First-principles data

Calculations on rhombohedral ordered Mg0.5Cd0.25Zn0.25S [R3m] with PBEsol (remark: doubtful: two programs disagree under PBEsol) yield a reciprocal of the direction-averaged inverse hole effective mass of 1.173 m_e.

With r2SCAN, we obtain for tetragonal ordered TiRhAs0.5P0.5 [P-4m2] a reciprocal of the direction-averaged inverse hole effective mass of 0.550 m_e.

Calculations on GaBN2 [P-6m2] with rev-vdW-DF2 (remark: doubtful) yield a reciprocal of the direction-averaged inverse hole effective mass of 0.507 m_e.

With PBEsol, we obtain for monoclinic InGaSc4N6 [Cm] a reciprocal of the direction-averaged inverse hole effective mass of 0.485 m_e, a polycrystalline shear modulus in the Voigt-Reuss-Hill approximation of 57.83 GPa, a Hill-averaged Young's modulus of 155.0 GPa, a Poisson's ratio (Hill) of 0.340 and a longitudinal sound velocity v_l (polycrystalline) of 7.080 km s⁻¹.

With v2-sregTM, we obtain for rhombohedral La6UO12 [R-3] a reciprocal of the direction-averaged inverse hole effective mass of 3.344 m_e.

Calculations on PtSnSe3 [C2/m] (+5.4% shear strain between [100] and [010]) with r2SCAN+rVV10 yield a reciprocal of the direction-averaged inverse hole effective mass of 0.869 m_e, a strain energy per atom of 1.477 meV per atom and a shear stress of 0.326 GPa.

Calculations on rhombohedral CuScSi2O6 [R32] with OFR2 (remark: doubtful) yield a reciprocal of the direction-averaged inverse hole effective mass of 3.616 m_e.

Calculations on tetragonal ordered Cs2Sr2As0.5P0.5Bi [I4mm] with PBEsol yield a reciprocal of the direction-averaged inverse hole effective mass of 0.769 m_e, a polycrystalline shear modulus in the Voigt-Reuss-Hill approximation of 7.76 GPa, a Hill-averaged Young's modulus of 20.13 GPa, a highest Γ-point phonon frequency of the simulation cell of 186.0 1/cm, an excess enthalpy over a mechanical mixture of P4mm Cs2Sr2AsBi and P4mm Cs2Sr2PBi of -0.155 meV per atom and a Poisson's ratio (Hill) of 0.297.

With SOGGA, we obtain for trigonal RaAs2O6 [P-31m] (uniaxial [1-100] strain of +1.6%) (remark: doubtful) a reciprocal of the direction-averaged inverse hole effective mass of 2.124 m_e.

Calculations on tetragonal AgBGeO4 [I-4] with HLE17 (remark: doubtful) yield a reciprocal of the direction-averaged inverse hole effective mass of 2.684 m_e.

Calculations on monoclinic Se3Te2 [Cc] with rev-vdW-DF2 yield a reciprocal of the direction-averaged inverse hole effective mass of 0.830 m_e.

With TASK, we obtain for orthorhombic Cd2HgSTe2 [Imm2] a reciprocal of the direction-averaged inverse hole effective mass of 0.233 m_e.

Calculations on tetragonal PbGaAlTe4 [P4/nbm] with mTASK yield a reciprocal of the direction-averaged inverse hole effective mass of 0.499 m_e.

Calculations on monoclinic CuSbS3 [C2/m] with r2SCAN (remark: doubtful) yield a reciprocal of the direction-averaged inverse hole effective mass of 0.380 m_e.

Calculations on monoclinic ordered GaSe0.125S0.875 [Cm] with rev-vdW-DF2 yield a reciprocal of the direction-averaged inverse hole effective mass of 0.371 m_e and an excess enthalpy over a mechanical mixture of P63/mmc GaSe and P63/mmc GaS of 3.663 meV per atom.

Calculations on orthorhombic ordered SrBiCuS2Te0.5Se0.5 [Amm2] with AM05 yield a reciprocal of the direction-averaged inverse hole effective mass of 0.626 m_e.